{"compound": "TlGa₃Al₄I₁₆", "space_group": "P1", "method": "DFT (r2SCAN)", "cell volume (Z = 1) [Å³]": 1074}
{"compound": "IrMn₇", "space_group": "Fm3̄m", "method": "OFR2", "remark": "doubtful", "volume of the conventional unit cell [Å³]": 362.9, "number of formula units Z": 4}
{"compound": "Y₂TiMoO₈", "space_group": "I4̄", "method": "DFT (r2SCAN)", "unit-cell volume [Å³]": 290.9, "number of atoms in the cell": 24, "volume per atom [Å³]": 12.12}
{"compound": "Co₄IrGa₈", "space_group": "P4/mmm", "method": "DFT (r2SCAN)", "unit cell volume [Å³]": 184.2, "number of atoms in the cell": 13}
{"compound": "SrAgScTe₃", "space_group": "Cmcm", "method": "r2SCAN+rVV10", "unit cell volume [Å³]": 691.2, "number of formula units Z": 4, "volume per atom [Å³]": 28.80}
{"compound": "LiSr₂Ga₇", "space_group": "P4̄m2", "method": "DFT (r2SCAN)", "cell volume V [Å³]": 208.5, "number of formula units Z": 1}
{"compound": "ordered Sn₀.₅Ge₀.₁₂₅Si₀.₃₇₅", "space_group": "Amm2", "method": "DFT-PBEsol", "unit cell volume [Å³]": 434.6, "number of atoms in the cell": 16}
{"compound": "CsRb₂ReO₄", "space_group": "I4̄", "method": "HISS", "cell volume [Å³]": 354.4, "number of atoms in the cell": 16, "volume per atom [Å³]": 22.15}
{"compound": "HfTaSSe₃", "space_group": "Pm", "method": "r2SCAN+D3(BJ)", "unit-cell volume [Å³]": 136.4, "number of atoms in the cell": 6}
{"compound": "wurtzite CdS", "space_group": "P6₃mc", "method": "PBE+D3", "conventional cell volume (Z = 2) [Å³]": 101.3, "volume per atom [Å³]": 25.33}
{"compound": "ZrRuCuZn", "space_group": "Pmmm", "method": "HISS", "unit cell volume [Å³]": 60.16, "number of atoms in the cell": 4, "volume per atom [Å³]": 15.04}
{"compound": "ZnSeBr₄", "space_group": "I4̄", "method": "DFT (r2SCAN)", "cell volume V [Å³]": 364.3, "number of formula units Z": 2}